Simulation summary

* Mo2BSn [P63/mmc]: PET-OMat-S (machine-learned potential) unit cell volume 121.9 Å³, number of atoms in the cell 8
* Ag2CdSiTeSe3 [P1]: r2SCANh unit cell volume 216.6 Å³, number of atoms in the cell 8, volume per atom 27.08 Å³
* orthorhombic SnTeO₅ [Amm2, no. 38]: DFT-PBEsol unit cell volume (Z = 2) 198.0 Å³
* orthorhombic Hg₃Pd₂Ba₃ [Cmcm, no. 63]: DFT (r2SCAN) unit cell volume 961.6 Å³, number of formula units Z 4
* orthorhombic VLiCs₂S₄ [Fddd, no. 70]: r2SCAN+rVV10 unit cell volume (64 atoms) 1919 Å³
* monoclinic Ba₂LiAsO [P2₁/m, no. 11]: r2SCAN+rVV10 unit cell volume 246.7 Å³, number of atoms in the cell 10, volume per atom 24.67 Å³
* CaPbTi2O6 [Amm2]: hybrid DFT (HSE06) unit cell volume 257.4 Å³, number of atoms in the cell 20
* spinel-type lithium molybdate: DFT (r2SCAN) unit cell volume 595.3 Å³, number of formula units Z 8, volume per atom 10.63 Å³
* monoclinic C₄O₆ [P2₁/c, no. 14]: SevenNet-0+D3(BJ) (machine-learned potential) (remark: doubtful: it relaxed to a cell whose proportions differ from the given one's by over 8%) unit cell volume 215.5 Å³, number of formula units Z 2, volume per atom 10.78 Å³
* orthorhombic Zn₂NiLa₃ [Pnma, no. 62]: DFT (r2SCAN) unit cell volume (24 atoms) 607.7 Å³
* hexagonal SnZr₂ [P6₃/mmc, no. 194]: hybrid DFT (HSE06) unit cell volume 131.1 Å³, number of formula units Z 2
* hexagonal Zr₄AgC₂Bi [P6̄m2, no. 187]: vdW-DF-cx unit cell volume 141.8 Å³, number of atoms in the cell 8
* tetragonal Tl₃MgCa₂ [P4/mmm, no. 123]: DFT-PBEsol unit cell volume (6 atoms) 157.4 Å³, volume per atom 26.24 Å³
* rhombohedral Al₉CaSr₂ [R3̄m, no. 166]: DFT (r2SCAN) unit cell volume (hexagonal axes, 36 atoms) 773.3 Å³
* Gd2S3-type scandium oxide [Pnma, no. 62]: DFT (r2SCAN) unit cell volume 206.5 Å³, number of atoms in the cell 20
* orthorhombic cesium hydroxide [Cmc2₁, no. 36]: hybrid DFT (HSE06) unit cell volume (Z = 4) 231.7 Å³, volume per atom 19.31 Å³
* In4BiSb3S12 [Pm]: DFT-PBEsol unit cell volume (20 atoms) 465.9 Å³
* orthorhombic Ni₄Zr₃Ge₄ [Immm, no. 71]: SevenNet-l3i5 (machine-learned potential) unit cell volume 335.7 Å³, number of atoms in the cell 22, volume per atom 15.26 Å³
* hexagonal GeSiC₂ [P6̄m2, no. 187]: rVV10 unit cell volume 62.93 Å³, number of atoms in the cell 4, volume per atom 15.73 Å³
* hexagonal GaY₆Si₂ [P6̄2m, no. 189]: DFT (r2SCAN) unit cell volume (9 atoms) 232.7 Å³
* tetragonal In₇Cd₆Ag₄Li₃S₂₀ [I4̄, no. 82]: r2SCAN+rVV10 unit cell volume 1918 Å³, number of atoms in the cell 80
* trigonal barium disilicide: TPSS unit cell volume (3 atoms) 75.44 Å³
* tetragonal MoVSi₄ [P4/mmm, no. 123]: DFT (r2SCAN) unit cell volume (Z = 1) 77.76 Å³
* tetragonal Ag₂CsI₂Cl [P4/mmm, no. 123]: r2SCAN+rVV10 unit cell volume (6 atoms) 204.5 Å³
* hexagonal Sn₃Zn₂O₈ [P6₃mc, no. 186]: DFT (r2SCAN) unit cell volume (26 atoms) 314.9 Å³
* cubic magnesium oxide [Fm3̄m, no. 225]: rVV10 unit cell volume (Z = 4) 76.96 Å³
* orthorhombic Zn₂BaGe₂O₇ [Cmcm, no. 63]: DFT (r2SCAN) unit cell volume 728.5 Å³, number of formula units Z 4
* orthorhombic AgPd₃ [Cmmm, no. 65]: r2SCAN+D3(BJ) unit cell volume 121.1 Å³, number of atoms in the cell 8
* rhombohedral Al₃S₂ [R32, no. 155]: DFT-PBE unit cell volume (hexagonal axes) 372.8 Å³, number of formula units Z 3
* cubic spinel cadmium indate: SevenNet-l3i5 (machine-learned potential) unit cell volume 810.9 Å³, number of atoms in the cell 56
* B1 yttrium monosulfide: DFT (LDA) unit cell volume 158.4 Å³, number of formula units Z 4, volume per atom 19.80 Å³
* 3R-molybdenum diselenide: rev-vdW-DF2 unit cell volume (hexagonal axes, Z = 3) 184.2 Å³